AlCoCu2 in P4mm
functional: DFT-LDA
D(E) averaged from about 0.2 eV below to about 0.2 eV above EF: 0.542 states/eV per atom
mean carrier speed at the Fermi energy: 3.380 10⁵ m/s
maximum site-projected spin moment: 0.044 μB

delta-titanium hydride in #225, (001) in-plane biaxial strain of +2%
functional: GGA-PBEsol
D(E) averaged from about 0.2 eV below to about 0.2 eV above EF: 0.432 states/eV per atom
ħω_p (directional average): 3.126 eV
ωp (basal plane): 3.094 eV
c-axis unscreened plasma energy: 3.187 eV
orientation-averaged ρλ product: 14.14 10⁻¹⁶ Ω m²
ρ0λ within the basal plane: 14.37 10⁻¹⁶ Ω m²